At the r2SCAN+rVV10 level, hexagonal Mo₂Se₃S (P6̄m2, hexagonal) shows a mean Bader basin volume (Mo) of 13.5 Å³, a mean Bader basin volume (Se) of 23.7 Å³ and a mean Bader basin volume (S) of 21.9 Å³.
At the r2SCAN+rVV10 level, the interface between RuAl (110) and ZrO₂ (1̄11) (baddeleyite structure) (remark: this method failed a lab check: a work of adhesion's change between two substrates) shows a work of separation of 1.53 J/m², a work of adhesion (at most twice the metal's surface energy) of 1.53 J/m² and a contact angle of 116 degrees.
According to r2SCAN+rVV10, a neutral Te vacancy (VTe) in tetragonal Cd₂TeSe (P4̄m2, tetragonal) (in the tellurium-rich limit) has a formation energy of 2.70 eV.
At the GGA-PBEsol level, Ti2N2Se (P-3m1) (on the lattice of Zr2N2Se) shows a density of states within about 0.2 eV of the Fermi level of 0.263 states/eV per atom.
At the r²SCAN level, the (100) surface of Sr2Au4GaSi3 (P-4m2) (ending in SrAu2Si2 over SrAu2GaSi and, on the other side, ending in SrAu2GaSi over SrAu2Si2) shows a mean surface energy of 0.90 J/m² and a mean tensile surface stress averaged over directions of 1.7 N/m.
According to r²SCAN, trigonal AgZnRhF₆ (P3̄1c, trigonal) has a volume of 14.0 Å³ per atom.
According to rev-vdW-DF2, SeOCl2 (P21/m) has a median energy of the optical transitions of 4.849 eV.
At the r2SCAN with spin–orbit coupling level, cubic SnV₄Te₈ (F4̄3m, cubic) shows a magnetic anisotropy constant of 0.22 MJ/m³, a magnetic anisotropy energy of 0.12 meV per magnetic atom, a magnetic anisotropy field of 2.2 T, a magnetic hardness parameter of 2.08, a bound on the energy product of 13 kJ/m³ and a spin magnetisation of 0.25 T.
At the HSE level, monoclinic BaCrThN₄ (P2₁/m, monoclinic) shows a calculated least direct gap of 2.93 eV, a calculated band gap with spin-orbit coupling of 2.67 eV and a calculated least direct gap with spin-orbit coupling of 2.91 eV.
According to r²SCAN, orthorhombic MoNi₃ (Pmmm, orthorhombic) (lattice parameters set to MoPt₃ values) has a lowest optical phonon at the zone centre (negative if imaginary) of -65.19 cm⁻¹.
According to HSE, rhombohedral Rb₂IBr (R3̄m, rhombohedral) has a calculated band gap of 4.88 eV.
According to r²SCAN, orthorhombic La₆N₃S₄Cl (Pnma, orthorhombic) has an electron mass (along b) of 0.94 m_e, an electron mass (along a) of 1.5 m_e and an electron mass (along c) of 1.7 m_e.
According to GAM, Cl-site S (SCl) in monoclinic Ba₄As₂ClI (P2/m, monoclinic) (1 of 4 replaced) (remark: doubtful: it includes the strain energy of another functional's geometry) has a substitution energy of 1.42 eV.
According to r2SCAN+rVV10, orthorhombic MgCd₅As₄ (Pmmn, orthorhombic) has a volume of 25.1 Å³ per atom.
At the r²SCAN level, monoclinic Ca₂Al₂SiO₇ (P2₁, monoclinic) shows an elastic constant (C44) of 79.2 GPa, an elastic constant (C55) of 43.2 GPa, an elastic constant (C66) of 34.8 GPa, an elastic constant (C15) of -0.3 GPa, an elastic constant (C25) of 1.6 GPa and an elastic constant (C35) of -3.6 GPa.
At the r²SCAN level, the (110) surface of CaWO4 (I41/amd) (ending in 2 O over CaW) shows a calculated gap at face of 4.66 eV.
At the r2SCAN+U+rVV10 level, monoclinic Mg₅FeCl₁₂ (C2/m, monoclinic) shows a site moments (Fe) of 3.62 μB.
According to PET-OMat-S (machine-learned potential), the tetragonal TiVGe (001) surface (P4/nmm, tetragonal) (21.0 Å thick film) has a surface energy of 1.69 J/m².
According to r2SCAN shifted to the HSE06 gap, cubic TiFeIrGa (F4̄3m, cubic) has a refractive index at long wavelengths of 5.21, an electronic permittivity of 27.2, a refractive index at 589 nm of 5.69, an onset of direct absorption at 1 per μm of 0.93 eV, a calculated onset above band gap of 0.05 eV and an onset of direct absorption at 10 per μm of 1.22 eV.
According to r2SCAN+U, monoclinic MnSc₂CrO₆ (P2₁/c, monoclinic) has a mean Bader basin volume (Cr) of 7.5 Å³, a mean Bader basin volume (Mn) of 7.9 Å³, a mean Bader basin volume (Sc) of 8.5 Å³ and a mean Bader basin volume (O) of 11.8 Å³.
At the r2SCAN+rVV10 level, Cu (110) with a TiB₂ (101̄1) overlayer shows a work of separation of 3.12 J/m², a shortest distance across of 2.07 Å and a contact potential of 0.126 eV.
At the BLYP level, the tetragonal Y₅AgIn₄ (101) surface (P4/mmm, tetragonal) (10.5 Å thick film) shows a work function of 2.75 eV.
According to r²SCAN, Sr7Bi8Ru6O42 (P3) has a calculated band gap of 1.09 eV.
According to HSE, CaC2-type YC₂ (uniaxially strained by +2% along [110]) has a lowest optical phonon at the zone centre (negative if imaginary) of 295.4 cm⁻¹.
According to r2SCAN+rVV10, rhombohedral Tl₃PaSb₃S₈ (R3̄m, rhombohedral) has a states at the Fermi level per eV per atom of its element (Tl 6s) of 0.001, a states at the Fermi level per eV per atom of its element (Tl 6p) of 0.014, a states at the Fermi level per eV per atom of its element (Pa 6d) of 0.001, a states at the Fermi level per eV per atom of its element (Pa 5f) of 0.99, a states at the Fermi level per eV per atom of its element (Sb 5s) of 0.00 and a states at the Fermi level per eV per atom of its element (Sb 5p) of 0.010.
According to r2SCAN+rVV10, monoclinic CsMgGaBr₄ (P2₁/m, monoclinic) has an electron mass (along a) of 0.38 m_e, an electron mass (along b) of 1.2 m_e and an electron mass (normal to the ab plane) of 44 m_e.
At the r²SCAN level, triclinic Cu₄NiSi₂S₇ (P1, triclinic) shows a gap slope with pressure of -9.4 meV/GPa, a calculated gap slope with log volume of 0.83 eV, a calculated least direct gap slope with log volume of 0.52 eV, a log moment slope with log volume of 0.27 and a hydrostatic bulk modulus of 88.3 GPa.
At the r2SCAN+D3(BJ)-ATM level, orthorhombic SrCaO₂ (Pnma, orthorhombic) shows a lowest optical phonon at the zone centre (negative if imaginary) of 23.27 cm⁻¹, a mean electronic relative permittivity of 3.537 and a long-wavelength refractive index (mean over directions) of 1.881.
At the r²SCAN level, Ce2Ir3Be (R-3m) shows an interband ε2 (3 eV) of 25 and an interband ε2 (5 eV) of 10.
According to r2SCAN+rVV10, YTe2Se (Cmcm) has a bulk modulus of 50 GPa.
At the optB86b-vdW level, monoclinic BaSeO₃ (P2₁/m, monoclinic) shows a magnetic moment of 0.00 μB per atom.
At the GGA-PBEsol level, K2PtCl4 (P4/mmm) shows a lowest optical phonon at the zone centre (negative if imaginary) of 78.60 cm⁻¹, a mean lattice thermal conductivity at 300 K of 0.590 W/(m K), a lattice thermal conductivity across the c axis at 300 K of 0.629 W/(m K), a lattice thermal conductivity along the c axis at 300 K of 0.512 W/(m K) and a mean lattice thermal conductivity at 300 K with a single isotope of each element of 0.594 W/(m K).